Ir2Sc3Si4 (C2/m, No. 12) was studied in r2SCAN, where its imaginary dielectric function ε2 (interband only) at 3 eV equals 14 and its imaginary dielectric function ε2 (interband only) at 5 eV equals 9.6. Within r2SCAN, Sn5C3Ge2 (P3m1, No. 156) is found to have a calculated Eg of 0.0 eV. Within MS1, CsClF6 (R-3, No. 148) is found to have a heat of formation of -1.1 eV atom⁻¹. Within r2SCAN, L21 AlRu2Nb (+0.5% [111] uniaxial strain) is found to have a near-Fermi-level density of states (DOS, window half-width ≈ 0.2 eV) of 0.045 states/eV per atom, a strain-induced change in total energy of 0.371 meV/atom and a longitudinal stress in uniaxial tension (+) or compression (−) of 1.626 GPa. BaSr2CaPt (P4/mmm) was studied in r2SCAN, where its unscreened plasma frequency equals 2.57 eV, its √⟨v_F²⟩ equals 4.05 ×10⁵ m/s, its product of resistivity and mean free path equals 32.4 ×10⁻¹⁶ Ω m², its ωp,min equals 2.42 eV, its ωp,max equals 2.85 eV and its product of bulk resistivity and mean free path (ρ0λ) along the optimal axis equals 26.7 ×10⁻¹⁶ Ω m². Within r2SCAN-L, Ag2YLaSr2Se6 (Cm, No. 8) (remark: doubtful: it includes the strain energy of another functional's geometry) is found to have a heat of formation of -1.7 eV atom⁻¹. BeCu2O3 (Pmmn, No. 59) was studied in r2SCAN+U+rVV10, with HSE06's ε∞, where its highest zone-centre vibrational frequency including the LO shift equals 982 cm-1 and its total bandwidth of hyperbolic dispersion equals 519 cm-1. SnInAg6 (P-6m2, No. 187) was studied in HSE06, where its near-Fermi-level density of states (DOS, window half-width ≈ 0.2 eV) equals 0.273 states/eV per atom. Within r2SCAN, amorphous Co77B23 (remark: a learned potential made the glass) is found to have a ρ of 8.304 g/cm^3, an average coordination number of 12.095, an average bond length of 2.383 Å and an E_form of 0.021 eV atom⁻¹. PdPbTeO6 (P-31c, No. 163) was studied in r2SCAN, where its heat of formation equals -1.0 eV atom⁻¹. Within r2SCAN+rVV10 with HSE06 band edges, CdTe(110) (F-43m) contacted by PdTe(10-10) (P63/mmc) (remark: this method failed a lab check: a barrier's change between two metals on one substrate) is found to have a Schottky barrier Φn of 0.569 eV and a Schottky barrier Φp of 0.722 eV. C12H4F4Cl2Se2 (P-1, No. 2) (-1.5% strain along the [010] axis, no transverse cell relaxation) was studied in rVV10 (remark: doubtful), where its directionally averaged hole effective mass (harmonic mean) equals 1.088 mₑ. Ba3Te2Se (P-3m1, No. 164) was studied in r2SCAN, where its constant-volume temperature coefficient of the bandgap at 300 K equals -0.41 meV/K, its fixed-lattice el-ph contribution to ΔEg(ZPR) equals -83 meV and its fixed-lattice el-ph ΔEg(300 K) including ZPR equals -174 meV. the interface between YPt2 and AlGaN2(10-10) was studied in r2SCAN, where its interfacial energy per unit area (γ_int) equals 1.02 J/m². Mn3Cr2NbP6O24 (P1, No. 1) was studied in r2SCAN+U, where its hole effective mass mh* at 9° from [100] equals 12 mₑ, its hole effective mass at 15° from the normal to the ac plane equals 23 mₑ and its hole mass 23° off [1−1−1] equals 28 mₑ. Within r2SCAN+U+rVV10, MnNbOF5·4H2O (P21) is found to have a formation energy relative to the convex hull of 0.0 meV/atom and a mass density of 2.77 g/cm^3. Measurements on MnNbOF5(H2O)4 (orthorhombic) find a density of 2.91 g/cm³ (powder, X-ray density). Within r2SCAN, V2TiBaO8 (P-3m1, No. 164) is found to have a high-frequency dielectric constant of 4.26, an ε0 − ε∞ of 15.9, a refractive index (RI) of 2.06, a birefringence of 0.139, an electronic zero-frequency reflectivity R(0) of 0.120 and an electronic part of the polarisability (αel) of 23.2 Å³ per formula unit. CuMgMn4O8 (P1) was studied in r2SCAN+U, where its electron occupation of the 3d subshell per copper atom equals 9.2, its mean energy of the filled copper 3d states measured from the valence band edge equals -3.76 eV, its electron occupation of the 3d subshell per manganese atom equals 4.9, its mean energy of the filled manganese 3d states measured from the valence band edge equals -3.82 eV, its electron occupation of the 2p subshell per oxygen atom equals 5.1 and its mean energy of the filled oxygen 2p states measured from the valence band edge equals -3.90 eV. Pd8Se (I4/mmm, No. 139) was studied in r2SCAN, where its stiffness coefficient c11 equals 223 GPa, its stiffness coefficient c12 equals 122 GPa, its stiffness coefficient c13 equals 166 GPa, its stiffness coefficient c33 equals 182 GPa, its stiffness coefficient c44 equals 49.8 GPa and its stiffness coefficient c66 equals 4.3 GPa. Within HSE06 + SOC, Zn0.4375Hg0.5625Se/Mg0.8125Hg0.1875Se, pseudomorphic on Mg0.8125Hg0.1875Se(110) is found to have a barrier height for electrons going from the first layer to the second layer of 1.032 eV, a barrier height for holes going from the first layer to the second layer of 0.783 eV, a calculated energy gap of the first layer of 0.650 eV and a calculated energy gap of the second layer of 2.465 eV. Within HSE06 + SOC, holes in the valence band of Zn4SeS3 (P-43m, No. 215) is found to have a maximum S²σ/τ at 300 K for abs(S) ≥ 100 μV/K of 9.9 ×10¹⁰ W/(m K² s). SrRuTeO6 (P-31c) was studied in N12, where its calculated Eg equals 0.0 eV. Mg5Y4Sr (P4/mmm, No. 123) was studied in r2SCAN, where its shear modulus G equals 22.9 GPa, its Young's modulus equals 57.1 GPa, its Poisson's ratio ν equals 0.25, its mass density equals 3.20 g/cm^3, its B equals 37.6 GPa and its AU equals 2.1. CoNiP2O7 (C2, No. 5) was studied in r2SCAN+U and HSE06, where its frequency of the most intense IR-active phonon equals 1059 cm-1, its IIR of the strongest band equals 2191 km/mol, its combined IR intensity of all vibrational modes equals 8778 km/mol and its highest polar longitudinal optical phonon frequency equals 1240 cm-1.